First-principles data

[PBEsol+DMFT] Ta2NbC2 (C2/c): linear specific heat coefficient γ = 4.185 mJ/(mol K²)
[DFT-r2SCAN] Ti4Ni3Pd (R-3m): energy above hull (E_hull) = 82 meV/atom, cohesive energy = 4.96 eV/atom, D(EF) = 1.07 per eV per atom, Sommerfeld parameter γ from the bare DOS at EF = 20.08 mJ/(mol K²), mass per unit volume = 7.03 g/cm³
[PET-MAD, harmonic, on a structure that the potential relaxed and DFT didn't] Ba2GaO3 (Pc): first phononic band gap edge ratio from a machine-learned interatomic potential (upper/lower, 1 when there is no gap) = 1.3, vibrational zero-point energy calculated with a machine learning force field = 43.2 meV/atom, vibrational entropy at 298 K by a learned potential = 191.4 J/(mol K)
[DFT-r2SCAN] ordered Ge0.125Si0.875 (Amm2): lowest optical-branch frequency at the BZ center (negative for an imaginary mode) = 93.78 cm^-1, average linear thermal expansion coefficient at 300 K = 3.113 10⁻⁶/K, overall Grueneisen parameter (T = 300 K) = 0.538, isobaric heat capacity Cp at T = 300 K = 20.19 J/(mol K), entropy (298.15 K) = 20.07 J/(mol K)
[DFT-r2SCAN] Eu3ThAl8 (R3m): energy above hull (E_hull) = 3 meV/atom, cohesive energy = 3.89 eV/atom, D(EF) = 0.52 per eV per atom, Sommerfeld parameter γ from the bare DOS at EF = 14.9 mJ/(mol K²), mass per unit volume = 5.81 g/cm³, SOC-corrected formation energy = -0.461 eV/atom
[PET-MAD, harmonic, on a structure that the potential relaxed and DFT didn't] BaYZrPdAu (I4/mmm): first phononic band gap edge ratio from a machine-learned interatomic potential (upper/lower, 1 when there is no gap) = 1, vibrational zero-point energy calculated with a machine learning force field = 16.7 meV/atom, vibrational entropy at 298 K by a learned potential = 250.5 J/(mol K)
[DFT-r2SCAN] SrYPd4 (F-43m): energy above hull (E_hull) = 98 meV/atom, cohesive energy = 4.41 eV/atom, D(EF) = 0.57 per eV per atom, Sommerfeld parameter γ from the bare DOS at EF = 8.10 mJ/(mol K²), mass per unit volume = 8.59 g/cm³
[DFT-r2SCAN] rock-salt NaCl (Fm-3m): S_vib(50 K) = 6.2 J/(mol K), S_vib(100 K) = 23.4 J/(mol K), S_vib(200 K) = 51.4 J/(mol K), S_vib(298 K) = 70.0 J/(mol K), S_vib(600 K) = 104.2 J/(mol K), S_vib(1000 K) = 129.4 J/(mol K); vs measured: standard entropy 72.38 J/(mol K) (298 K)
[DFT-r2SCAN] Y3RuGa3Si2 (P-62m): energy above hull (E_hull) = 102 meV/atom, cohesive energy = 4.81 eV/atom, D(EF) = 0.34 per eV per atom, Sommerfeld parameter γ from the bare DOS at EF = 7.11 mJ/(mol K²), mass per unit volume = 6.07 g/cm³
[DFT-r2SCAN] PaCoAl (P-62m): energy above hull (E_hull) = 0.0 meV/atom, cohesive energy = 5.35 eV/atom, D(EF) = 0.57 per eV per atom, Sommerfeld parameter γ from the bare DOS at EF = 4.02 mJ/(mol K²), mass per unit volume = 10.26 g/cm³, SOC-corrected formation energy = -0.490 eV/atom
[DFT-r2SCAN] MoNi4Rh (C2/m): energy above hull (E_hull) = 86 meV/atom, cohesive energy = 4.95 eV/atom, D(EF) = 0.93 per eV per atom, Sommerfeld parameter γ from the bare DOS at EF = 13.14 mJ/(mol K²), mass per unit volume = 10.14 g/cm³
[PBEsol+DMFT] Ta4Mo (R-3m): linear specific heat coefficient γ = 14.495 mJ/(mol K²)
[PBEsol+DMFT] BaIrRhCu (R3m), (11-20) face, 6.5 Å film: linear specific heat coefficient γ = 9.892 mJ/(mol K²)
[PBEsol+DMFT] Co6ZnCd2Si3 (Cmmm): linear specific heat coefficient γ = 23.51 mJ/(mol K²)
[DFT-r2SCAN] NbAl10 (Fd-3m): energy above hull (E_hull) = 74 meV/atom, cohesive energy = 3.95 eV/atom, D(EF) = 0.42 per eV per atom, Sommerfeld parameter γ from the bare DOS at EF = 10.8 mJ/(mol K²), mass per unit volume = 3.10 g/cm³
[DFT-r2SCAN] MgZrIrGa (F-43m): lowest optical-branch frequency at the BZ center (negative for an imaginary mode) = 136.0 cm^-1, average linear thermal expansion coefficient at 300 K = 10.18 10⁻⁶/K, overall Grueneisen parameter (T = 300 K) = 1.976, isobaric heat capacity Cp at T = 300 K = 94.16 J/(mol K), entropy (298.15 K) = 127.56 J/(mol K)
[PBEsol+DMFT] Mn2Hf2CSi2 (I4/mmm): linear specific heat coefficient γ = 37.688 mJ/(mol K²)
[PET-OMat, harmonic, on a structure that the potential relaxed and DFT didn't] PdPt2Au (Pmma): first phononic band gap edge ratio from a machine-learned interatomic potential (upper/lower, 1 when there is no gap) = 1, vibrational zero-point energy calculated with a machine learning force field = 20.7 meV/atom, vibrational entropy at 298 K by a learned potential = 170.8 J/(mol K)
[PBEsol, harmonic, at constant volume] WC-type OsB: vibrational heat capacity at 298 K from PBEsol harmonic phonon calculations = 36.4 J/(mol K)
[DFT-r2SCAN] Ag2In3Sn4 (C2/m): energy above hull (E_hull) = 105 meV/atom, cohesive energy = 2.82 eV/atom, D(EF) = 0.44 per eV per atom, Sommerfeld parameter γ from the bare DOS at EF = 9.36 mJ/(mol K²), mass per unit volume = 7.57 g/cm³, SOC-corrected formation energy = 0.070 eV/atom
[a learned potential, quasi-harmonic to first order, at constant pressure, without any electrons' part, on a structure that the potential relaxed and DFT didn't] MoTcP2 (P-6m2): constant-pressure heat capacity at 300 K from a machine-learning potential = 85.2 J/(mol K)
[PET-MAD, harmonic, on a structure that the potential relaxed and DFT didn't] HfSi2N4 (C2/c): first phononic band gap edge ratio from a machine-learned interatomic potential (upper/lower, 1 when there is no gap) = 1, vibrational zero-point energy calculated with a machine learning force field = 97.1 meV/atom, vibrational entropy at 298 K by a learned potential = 91.7 J/(mol K)
[DFT-r2SCAN] Nb5P3 (Pnma): energy above hull (E_hull) = 0.0 meV/atom, cohesive energy = 6.27 eV/atom, D(EF) = 0.52 per eV per atom, Sommerfeld parameter γ from the bare DOS at EF = 9.84 mJ/(mol K²), mass per unit volume = 7.34 g/cm³
[r2SCAN+U] Li2MnCr3O8 (C2/m): energy above hull (E_hull) = 12 meV/atom, D(EF) = 0.07 per eV per atom, Sommerfeld parameter γ from the bare DOS at EF = 2.2 mJ/(mol K²), mass per unit volume = 4.26 g/cm³
[DFT-r2SCAN] Ce3Ru4Al12 (P63/mmc): energy above hull (E_hull) = 0.0 meV/atom, cohesive energy = 4.91 eV/atom, D(EF) = 0.43 per eV per atom, Sommerfeld parameter γ from the bare DOS at EF = 19.2 mJ/(mol K²), mass per unit volume = 5.89 g/cm³
[DFT-r2SCAN] Ta2NbMo8 (C2/m): energy above hull (E_hull) = 26 meV/atom, cohesive energy = 6.23 eV/atom, D(EF) = 0.49 per eV per atom, Sommerfeld parameter γ from the bare DOS at EF = 12.6 mJ/(mol K²), mass per unit volume = 11.39 g/cm³, SOC-corrected formation energy = -0.109 eV/atom
[DFT-r2SCAN] glassy HfCu (atomic ratio Hf:Cu = 58:42) (remark: a learned potential made the glass): total DOS at the Fermi level = 0.78 per eV per atom, bare linear-in-T coefficient of the electronic specific heat = 2.2 ×10⁻⁴ k_B/K per atom
[DFT-r2SCAN] Hf2InB (P63/mmc): energy above hull (E_hull) = 60 meV/atom, cohesive energy = 5.84 eV/atom, D(EF) = 0.48 per eV per atom, Sommerfeld parameter γ from the bare DOS at EF = 4.56 mJ/(mol K²), mass per unit volume = 10.55 g/cm³, SOC-corrected formation energy = -0.516 eV/atom
[DFT-r2SCAN] TeO3 (R-3c), at 2 GPa: lowest optical-branch frequency at the BZ center (negative for an imaginary mode) = 230.7 cm^-1, average linear thermal expansion coefficient at 300 K = 6.632 10⁻⁶/K, CTE perpendicular to c at 300 K = 7.686 10⁻⁶/K, c-axis coefficient of thermal expansion (CTE) at 300 K = 4.526 10⁻⁶/K, overall Grueneisen parameter (T = 300 K) = 0.891, isobaric heat capacity Cp at T = 300 K = 70.24 J/(mol K)
[PBEsol+DMFT] CoPd2Ni5 (Immm): linear specific heat coefficient γ = 202.00 mJ/(mol K²)
[DFT-r2SCAN] CaPt2Sb2 (P21/m): energy above hull (E_hull) = 68 meV/atom, cohesive energy = 4.49 eV/atom, D(EF) = 0.36 per eV per atom, Sommerfeld parameter γ from the bare DOS at EF = 4.20 mJ/(mol K²), mass per unit volume = 9.84 g/cm³, SOC-corrected formation energy = -0.755 eV/atom
[PBEsol+DMFT] Pt2Ni3Cu (P4/mmm): linear specific heat coefficient γ = 40.644 mJ/(mol K²)